First-principles data

We ran MEAM (force field) on Co2 Mn1 Ni1 in #51 and found that its unit cell volume (Z = 2) is 89.73 Å³ and its volume per atom is 11.22 Å³.

We ran HSE on In1 Pd1 Zr6 in #200 and found that its unit cell volume is 171.1 Å³ and its number of atoms in the cell is 8.

We ran PET-OMAD-S+D3(BJ) (machine-learned potential) on Al2 Ga1 S3 in #12 and found that its volume of the unit cell (24 atoms) is 487.3 Å³.

We ran r²SCAN on Al4 Fe1 Tc3 in #51 and found that its unit cell volume is 222.7 Å³ and its number of formula units Z is 2.